Simulation summary

## trigonal RbCaSbBr6 in P312
HISS+SOC results
lowest zone-center optical phonon frequency (negative if imaginary): 23.45 cm⁻¹

## Cu2CdSiSe4 in Pmn21
r²SCAN results
B/G ratio: 2.58
longitudinal elastic wave velocity (vl): 4.31 km s⁻¹
shear wave velocity: 2.18 km s⁻¹
mean sound velocity vm: 2.44 km s⁻¹
Debye temperature (ΘD): 258 K
κph,min: 0.61 W/(m·K)

## tetragonal Y3IrZn2 in P4/mmm
HSE results
electronic DOS in a window of about ±0.2 eV centered on the Fermi energy: 0.438 states/eV per atom

## monoclinic Li2BPDC in P21/c
r2SCAN+rVV10 results
mean onsite force constant of the lithium atoms: 71 N/m
mean onsite force constant of the hydrogen atoms: 230 N/m
mean onsite force constant of the carbon atoms: 793 N/m
mean onsite force constant of the oxygen atoms: 415 N/m

## BaZnAsF in P4/nmm, F on As's site
DD-RSH-CAM results
remark: further charges may be stable
charge-state transition level (2+/0) referenced to the VBM: 0.74 eV
charge-state transition level (2+/0) under the CBM: 0.71 eV

## monoclinic Sr2AuGa2 in C2/m
r²SCAN results
L* value: 83
CIELAB a* (+ red, − green): -5
color parameter b*: 10
colour coordinate C* (CIELAB): 11

## hexagonal YbC6 in P63/mmc
r²SCAN results
Fermi-level density of states g(EF) in the presence of SOC: 0.30 per eV per atom

## Ca2PdF6 in P42/mnm
r2SCAN shifted to the HSE06 gap results
long-wavelength refractive index: 1.49
high-frequency dielectric constant ε∞: 2.23
index of refraction n for 589 nm light: 1.51
birefringence in the long-wavelength limit: 0.033
Δn at 589 nm: 0.034
Abbe no.: 57